Calculated properties

Rh6Sn5B2 (#189) was studied in PBEsol with spin–orbit coupling, where its ω_p equals 3.3 eV, its root-mean-square Fermi velocity equals 0.50 ×10⁶ m/s, its logarithmic average phonon frequency ω_log equals 17 meV, its ħω̄_2 equals 25 meV, its electron-phonon coupling constant λ times mean square phonon energy equals 110 meV² and its phonon energy at which the cumulative electron-phonon coupling λ(ω) reaches half its total equals 16 meV.

Mn2AlGaGe2 (#74) (ferromagnetic (110) planes stacked antiferromagnetically) was studied in DFT-PBEsol, where its volume equals 14.7 Å3/atom.

Sr2P2S6 (#14) was studied in derived from DFT (r2SCAN), where its band gap of the r2SCAN starting point for G0W0 equals 3.59 eV.

La2Cu3Al4Ge (#115) was studied in DFT (r2SCAN), where its volume equals 19.0 Å3/atom.

Within DFT (r2SCAN), an a-Ga0.8B0.2O0.91N0.39 gate dielectric on GaN (remark: a learned potential made the glass) is found to have a gate dielectric density of 4.526 g/cm³ and an optical dielectric constant of the insulator of 3.676.

Within hybrid DFT (HSE06), Sc(OH)2Cl (#11) is found to have a computed smallest valence-to-conduction band separation at the same k-point of 5.11 eV and a computed E_g^SOC of 5.10 eV.

A Ca dopant on a K site in beta-dipotassium carbonate (4a position (0, 0, 0), optimal growth conditions for forming this defect) was studied in r2SCAN with HSE06 band edges (remark: further charges may be stable), where its defect formation energy at the valence band maximum (q = +1) equals -2.72 eV and its defect formation energy at the valence band maximum (q = -1) equals 8.14 eV.

Within HSE06 with spin–orbit coupling, SnGeS2 (#26) is found to have an intrinsic carrier density at 600 K of 1.8e+14 per cm³ and an intrinsic carrier density at 900 K of 2.6e+16 per cm³.